{"formula": "YCu2GaAl", "sg": "Imm2", "xc": "r²SCAN", "L*": 73, "colour parameter a*": 11, "color parameter b*": 4, "CIELAB chroma C*": 12}